* PbAlF5 (space group I4/m, No. 87): r2SCAN meta-GGA average partial charge on lead by Bader partitioning 1.68 e, average partial charge on aluminum by Bader partitioning 2.64 e, average partial charge on fluorine by Bader partitioning -0.86 e
* Cs3Ge2I4Br3 (space group Immm, No. 71): r2SCAN+rVV10 average partial charge on cesium by Bader partitioning 0.84 e, average partial charge on germanium by Bader partitioning 0.87 e, average partial charge on iodine by Bader partitioning -0.59 e, average partial charge on bromine by Bader partitioning -0.63 e